When the lead titanium oxide Pb₂Ti₃O₈ (space group C2/m) (gap: HSE06, wavelength: 589, thickness: 500) is calculated with r2SCAN with spin-orbit coupling, by independent particles and with the shift to HSE06's gap, where absorption reaches 1 per μm (remark: by direct transitions alone, 0.73 eV above the indirect gap), the photon energy at which absorption reaches 1 per μm with spin-orbit coupling is 3.59 eV.